Simulation summary

| Formula | Space group | System | Method | Largest Hg–ligand distance in the first coordination shell [angstrom] |
|---|---|---|---|---|
| CsRbTl2Hg2S4 | P2 | -0.5% biaxial strain in the (001) plane | DFT (r2SCAN) | 2.341 |